| crystal | space group | functional | result |
|---|---|---|---|
| NaAu3Te2 | P-3m1 | HSEsol | unit-cell volume 180.6 Å³; number of atoms in the cell 6 |
| WGeSi | Cm, no. 8 | SevenNet-l3i5 (machine-learned potential) | conventional cell volume (18 atoms) 261.0 Å³ |
| Sr₂HfZrO₆ | P4/mmm, no. 123 | DFT (PBEsol) | unit cell volume 139.3 Å³; number of atoms in the cell 10 |
| Au | Im3̄m, no. 229 | DFT (PBEsol) | unit cell volume (2 atoms) 34.17 Å³ |
| MgZrPd₂ | P4/mmm, no. 123 | HSE03 | unit-cell volume (4 atoms) 71.15 Å³ |
| SrCa₂As₂ | P3̄m1, no. 164 | mBEEF | unit cell volume 155.8 Å³; number of formula units Z 1 |
| Ni2GaAs | Pmn21 | MACE-MPA-0 (machine-learned potential) | unit cell volume 111.4 Å³; number of formula units Z 2 |
| SbBN₂ | P2₁/m, no. 11 | r2SCAN+D3(BJ) | volume of the unit cell 142.8 Å³; number of atoms in the cell 8 |
| Li₂MnO₂ | P3̄m1, no. 164 | DFT (r2SCAN) | volume of the unit cell (Z = 1) 45.40 Å³ |
| Al₂S₂Se | I4₁md, no. 109 | DFT (PBEsol) | cell volume V (Z = 4) 479.7 Å³ |
| RbLiZnCl₄ | P2₁/m, no. 11 | r2SCAN+rVV10 | unit cell volume (14 atoms) 344.8 Å³ |
| Ca3Zn5Ge | Imm2 | DFT (r2SCAN) | volume of the conventional unit cell 739.8 Å³; number of formula units Z 4; volume per atom 20.55 Å³ |
| GaBr₃ | P2₁/c, no. 14 | vdW-DF2 | conventional cell volume 563.7 Å³; number of atoms in the cell 16 |
| Mg2CdHgZn2Te6 | P2 | hybrid DFT (HSE06) | volume of the unit cell 349.1 Å³; number of formula units Z 1; volume per atom 29.09 Å³ |
| InAlTe₂ | R3̄m, no. 166 | DFT (PBE) | cell volume (hexagonal axes) 350.8 Å³; number of atoms in the cell 12 |
| Li₂RaMg(PO₄)₂ | P3̄, no. 147 | DFT (r2SCAN) | volume of the unit cell 169.0 Å³; number of formula units Z 1 |
| Pd₃Nb₂Se₈ | Pbam, no. 55 | PET-OMat-S (machine-learned potential) | cell volume (Z = 2) 635.3 Å³ |
| NiBrI | R3m, no. 160 | rev-vdW-DF2 | cell volume V (hexagonal axes, Z = 3) 229.1 Å³ |
| Pb3FeO4(OH) | P63 | r2SCAN+U | unit cell volume (20 atoms) 294.6 Å³ |
| cubic CoO | Fm3̄m, no. 225 | BEEF-vdW | unit cell volume (8 atoms) 78.72 Å³; volume per atom 9.840 Å³ |
| Li₂SmTl₄ | Pmma, no. 51 | DFT (r2SCAN) | unit cell volume (14 atoms) 333.6 Å³; volume per atom 23.83 Å³ |
| Ti₆Nb₂MoNi₃ | Cmmm, no. 65 | vdW-DF3-opt1 | unit-cell volume (24 atoms) 353.2 Å³ |
| Al₂Cu | P3̄m1, no. 164 | CHGNet 0.3.0 (machine-learned potential) | cell volume 44.28 Å³; number of formula units Z 1 |
| AlCoCu₂ | P4mm, no. 99 | DFT (PBEsol) | conventional cell volume 45.90 Å³; number of formula units Z 1 |